Sc3Co2Cu [P4/mmm, No. 123]
functional: r²SCAN
Curie transition temperature: 591 K
MFA critical temperature T_c: 747 K
Weiss temperature: 747 K

AgPdCl2F4 [P-1, No. 2]
functional: r²SCAN
Curie transition temperature: 32 K
MFA critical temperature T_c: 40 K
Weiss temperature: 40 K
magnon bandwidth W: 30 meV